Simulation summary

W<sub>9</sub>Ir<sub>9</sub>B<sub>2</sub> in No. 25 by PBE => cell volume 286.4 Å³, number of formula units Z 1, volume per atom 14.32 Å³
Cd<sub>3</sub>HgTe<sub>4</sub> in No. 160 by PET-OMat-S (machine-learned potential) => conventional cell volume (hexagonal axes) 876.6 Å³, number of atoms in the cell 24
NiP<sub>4</sub> in No. 4 by r²SCAN => unit cell volume 164.3 Å³, number of formula units Z 2, volume per atom 16.43 Å³
GaAlN<sub>2</sub> in No. 31 by RPBE => conventional cell volume 93.06 Å³, number of formula units Z 2, volume per atom 11.63 Å³